First-principles data

B1 BaSe | r²SCANh | volume of the conventional unit cell 293.3 Å³ | number of formula units Z 4
orthorhombic TiZrTa2N4 (Pmm2, No. 25) | PBEsol | volume of the conventional unit cell 84.01 Å³ | number of atoms in the cell 8 | volume per atom 10.50 Å³
Na2PaU2Se6 (C2/m) | r²SCAN+rVV10 | volume of the conventional unit cell 627.9 Å³ | number of atoms in the cell 22
BaMg2Te3 (Cmcm) | r²SCAN+rVV10 | volume of the conventional unit cell (Z = 4) 759.4 Å³
rhombohedral LiMnIn4Se8 (R3m, No. 160) | r²SCAN+rVV10 | volume of the conventional unit cell (hexagonal axes, Z = 3) 1043 Å³ | volume per atom 24.84 Å³
Na2LiAu3C6 (R32) | MS2 | volume of the conventional unit cell (hexagonal axes) 697.0 Å³ | number of formula units Z 3
Ti4Mn2InSn (P-4m2) | r2SCAN | volume of the conventional unit cell 138.3 Å³ | number of formula units Z 1
trigonal SrCaAu2Ga2 (P-3m1, No. 164) | r2SCAN | volume of the conventional unit cell (6 atoms) 139.1 Å³
tetragonal Ag2ZnGeTe4 (I-42m, No. 121) | PBEsol | volume of the conventional unit cell 475.6 Å³ | number of formula units Z 2 | volume per atom 29.73 Å³
FeVO3 (R3c) | MACE-MPA-0 (machine-learned potential) | volume of the conventional unit cell (hexagonal axes, 30 atoms) 325.6 Å³ | volume per atom 10.85 Å³
trigonal Sn3S2Se4 (P3m1, No. 156) | r²SCAN+D3(BJ) | volume of the conventional unit cell 226.4 Å³ | number of formula units Z 1
monoclinic AlGa3SnAs2Se (Cm, No. 8) | PET-MAD-S 1.6 (machine-learned potential) | volume of the conventional unit cell 397.5 Å³ | number of formula units Z 2 | volume per atom 24.85 Å³
hexagonal SrPd2Ga3 (P6/mmm, No. 191) | r2SCAN | volume of the conventional unit cell 111.6 Å³ | number of formula units Z 1
orthorhombic CdCoVO4 (Pmmn, No. 59) | PBE+U | volume of the conventional unit cell 343.8 Å³ | number of formula units Z 4
trigonal Ga2O(CN2)2 (P-3c1, No. 165) | r²SCAN+rVV10 | volume of the conventional unit cell (Z = 6) 570.8 Å³ | volume per atom 10.57 Å³
tetragonal Sb2GaP2As (I-4m2, No. 119) | PET-OMAD-S (machine-learned potential) | volume of the conventional unit cell (12 atoms) 306.6 Å³